First-principles data

Sc3Ti5N8 (R-3m) by r²SCAN → theoretical band gap 0.00 eV
Ca2MgBiN (P4/mmm) by r²SCAN → interband ε2 (0.5 eV) 4.4, interband ε2 (0.75 eV) 4.2, interband ε2 (1 eV) 3.8, interband ε2 (1.25 eV) 3.5, interband ε2 (1.5 eV) 3.6, interband ε2 (2 eV) 3.9